{"compound": "monoclinic TaBiF8", "space_group": "P21/m", "method": "r²SCAN+rVV10", "electric field gradient (EFG) Vzz at bismuth nuclei [×10²¹ V/m²]": 32.3, "asymmetry parameter of the electric field gradient at Bi": 0.01, "magnitude of the Bi quadrupole coupling constant [MHz]": 329, "highest Bi NQR frequency [MHz]": 54.9, "electric field gradient (EFG) Vzz at tantalum nuclei [×10²¹ V/m²]": -3.25, "asymmetry parameter of the electric field gradient at Ta": 0.79}
{"compound": "orthorhombic Sn4Pt", "space_group": "Ccce", "method": "DFT-PBEsol", "magnetic moment per atom [μB/atom]": 0.0}
{"compound": "tetragonal Li3Te2", "space_group": "P4/nmm", "method": "DFT (r2SCAN)", "magnetic moment per atom [μB/atom]": 0.0}
{"compound": "orthorhombic Fe4CaSr3O12", "space_group": "Amm2", "method": "hybrid DFT (HSE06)", "theoretical single-spin-channel band gap [eV]": 1.97}
{"compound": "PtCoNi2Si2", "space_group": "P4mm", "system": "on the lattice of PtPdNi2Si2", "method": "DFT-PBEsol", "lowest zone-center optical phonon frequency (negative if imaginary) [cm-1]": 92.30}
{"compound": "YMnAlO5", "space_group": "Pbam", "method": "r²SCAN+U", "Y root mean square displacement (1D RMSD) at 298 K [Å]": 0.058, "Mn root mean square displacement (1D RMSD) at 298 K [Å]": 0.051, "Al root mean square displacement (1D RMSD) at 298 K [Å]": 0.057, "O root mean square displacement (1D RMSD) at 298 K [Å]": 0.067}
{"compound": "Ag2ScInO4", "space_group": "P-3m1", "system": "F on O's site, site 2d at 1/3 2/3 0.08, in equilibrium with the phases into which the crystal would decompose", "method": "r²SCAN with HSE06 band edges", "formation energy E_f of the defect with charge +1 for a Fermi level at the top of the valence band [eV]": -0.19, "formation energy E_f of the defect with charge 0 for a Fermi level at the top of the valence band [eV]": 1.94}
{"compound": "B1 MgO(100)/orthorhombic Ba2PdF6(100) heterojunction, lattice match 2", "method": "r²SCAN+rVV10 with HSE06 band edges", "valence band offset ΔEv (positive if lower in Ba2PdF6) [eV]": 1.50, "conduction band offset ΔEc (positive if lower in Ba2PdF6) [eV]": 4.16}